Calculated properties

According to r2SCAN, Ac1 S8 Ti4 (R-3m, rhombohedral) has a formation energy per atom of -1.76 eV per atom. At the r2SCAN+rVV10 level, Ba3SnO(110) [Pm-3m] on Bi4Ge3O12(110) [I-43d] (remark: this method failed a lab check: work of separation) shows a separation work of 1.98 J m-2. According to G0W0+BSE, Li2YAlO4 (I-42m) has a binding energy Eb of the lowest-energy direct exciton of 0.822 eV and a refractive index at 589 nm including excitonic effects of 1.967. According to vdW-DF2, F1 Li1 has a cell parameter a of 4.074 Å. In the lab, it shows a = 4.02 Å. According to r2SCAN, silver dissolved at low concentration in B1 TaC (remark: it replaces Ta) has an enthalpy of solution at saturation of 4.13 eV and a solute misfit volume of 3.7 Å³ per solute atom. At the r2SCAN+rVV10 and r2SCAN level, S1 Se1 Sn2 (Pmc2_1, orthorhombic) shows a frequency of the strongest Raman-active phonon of 156 cm^-1, an area percentage of the strongest Raman peak of 18, an absolute Raman efficiency of the dominant peak of 22000 ×10⁻⁹ per cm per sr, a spectrally integrated Raman efficiency (all bands) of 120000 ×10⁻⁹ per cm per sr and a mean optical dielectric constant of 13.86. At the r2SCAN level, BaZrO3 (I4/mcm) shows a computed band-gap energy of 3.74 eV. Experimentally, BaZrO3 (cubic perovskite, Pm-3m) has a band gap of 5.3 eV. At the PBEsol level, Al1 As3 B1 Ga1 In1 N1 (P1, triclinic) (remark: doubtful) shows a static εr of 19.2. According to r2SCAN, Hf2 O6 Pb1 Sr1 (R3, rhombohedral) has a ρ_calc of 8.95 g cm⁻³, an energy above the convex hull of competing phases of 15 meV/atom and a cohesive energy of the solid of 6.64 eV per atom. According to HSE06, Ag1 Pt7 (Fm-3m, cubic) (remark: doubtful) has an average DOS within approximately ±0.2 eV of the Fermi level of 0.836 states/eV per atom. At the r2SCAN+rVV10 level, HfZrCCl2 (P3m1) shows a Hf–C nearest-neighbor distance of 2.26 Å, a Zr–C nearest-neighbor distance of 2.32 Å, a Hf–Cl nearest-neighbor distance of 2.64 Å and a Zr–Cl nearest-neighbor distance of 2.66 Å. According to HSE06, Br1 Ga1 In2 Te4 (C2, monoclinic) has a computed direct gap Eg^dir of 1.80 eV.